Computed values

formula; symmetry; system; method; remark; result
B4CrMg; I-4m2; -; r²SCAN; -; magnetic moment per atom 0.00 μB/atom
AgBa4Ga; P4/mmm; -; r2SCAN+rVV10; metallic, and in good metals electrons carry most of the heat; "Pugh's ratio B/G 1.71; longitudinal sound velocity 2.51 km/s; sound velocity v_T (shear mode) 1.44 km/s; v_m 1.60 km/s; θ_D 136 K; minimum lattice thermal conductivity κ_min 0.24 W/m·K"
BiO4Sc; P21212; -; HSE; -; "calculated minimum direct energy gap 2.32 eV; calculated density 7.04 g/cc; decomposition energy ΔE_d (compound minus competing phases) 67 meV per atom"
Na2ZnGeO4; Pc; -; GW (G₀W₀@r2SCAN); -; "calculated minimum direct energy gap 5.74 eV; quasiparticle renormalization factor Z at the VBM 0.77; quasiparticle renormalization factor Z at the CBM 0.85; calculated band gap with SOC 5.67 eV; calculated lowest direct bandgap including spin-orbit interaction 5.74 eV"
AsSiTe3; R-3; point defect H_i; r2SCAN+rVV10 with HSE06 band edges; -; "transition level (+/-) above E_v 0.21 eV; transition level (+/-) below E_c 0.81 eV"
Mg2OSc6; Fm-3m; -; r²SCAN; -; "electron occupation of the 3d subshell per scandium atom 1.9; barycentre of the filled part of the Sc 3d band referenced to the Fermi energy -0.95 eV; electron occupation of the 2p subshell per oxygen atom 5.0; barycentre of the filled part of the O 2p band referenced to the Fermi energy -6.77 eV"
AlAu2Mg; P4/mmm; -; r²SCAN; -; enthalpy of formation -0.47 eV atom⁻¹
AsPdRh; P4/nmm; uniaxial [100] strain of +1.6%; HSE; -; calculated E_gap 0.00 eV